When bilayer Ta<sub>2</sub>CS<sub>2</sub> is calculated with r2SCAN+rVV10, the normal stiffness per unit area is 79.6 GPa/nm, the interlayer shear stiffness is 20.3 GPa/nm and the spacing between the closest atomic planes of the two layers is 3.06 Å.

We ran r2SCAN+rVV10 on bilayer Li<sub>2</sub>Pt(OH)<sub>6</sub> (remark: this method failed a lab check: normal stiffness) and found that its normal stiffness per unit area is 226 GPa/nm.

We ran r2SCAN+rVV10 on bilayer Bi2TeSe2 and found that its normal stiffness per unit area is 37.9 GPa/nm, its interlayer shear stiffness is 19.0 GPa/nm and its spacing between the closest atomic planes of the two layers is 2.721 Å.

We ran r2SCAN+rVV10 on bilayer Ti2PSe2 and found that its normal stiffness per unit area is 67.1 GPa/nm, its interlayer shear stiffness is 20.4 GPa/nm and its spacing between the closest atomic planes of the two layers is 3.038 Å.

When bilayer ScCl<sub>3</sub> is calculated with r2SCAN+rVV10 (remark: this method failed a lab check: normal stiffness), the normal stiffness per unit area is 41.6 GPa/nm.

We ran r2SCAN+rVV10 on bilayer MnCl<sub>2</sub> (remark: this method failed a lab check: normal stiffness) and found that its normal stiffness per unit area is 44.2 GPa/nm.